Within optB86b-vdW, FeMn2PtNi4 [Pmmm] (remark: not the ground state; doubtful: it includes the strain energy of another functional's geometry) is found to have an E_f of -0.07 eV/atom. Within PET-OMAD-S (machine-learned potential), ordered CuInTe1.5S0.5 [C2, No. 5] is found to have a polycrystalline shear wave velocity of 1.819 km/s and a θ_D^el of 202.0 K. Within HSE, the Ta_i defect in rhombohedral aluminium fluoride is found to have a trap level E_t − E_v (4+/3+) of 3.16 eV, a trap depth E_c − E_t (4+/3+) of 7.36 eV, a trap level E_t − E_v (3+/2+) of 4.72 eV, a trap depth E_c − E_t (3+/2+) of 5.80 eV, a trap level E_t − E_v (2+/+) of 6.12 eV and a trap depth E_c − E_t (2+/+) of 4.40 eV. the Y-Sc-Ag compound YSc2Ag6 [C2/m, No. 12] was studied in r²SCAN, where its absorption cross section per unit volume of a small sphere in water from 400 to 700 nm equals 20 μm²/μm³ and its absorption cross section per unit volume of a small sphere in water from 700 to 1350 nm equals 6.2 μm²/μm³.